Computed values

Q: What does at 1064 nm, r2SCAN carried to HSE06's gap by Miller's rule give for tetragonal Sr2H2ICl (space group P4mm, no. 99)?
A: The d_max at 1064 nm for E(2ω) ∥ E(ω) is 3.55 pm/V, the Kurtz–Perry effective NLO coefficient dKP at a fundamental wavelength of 1064 nm is 1.94 pm/V, the squared phase-matched non-linear coefficient over refractive index cubed at 1064 nm is 0.00 pm²/V² and the effective nonlinear optical coefficient at 1064 nm maximized over phase-matching directions is 0.00 pm/V.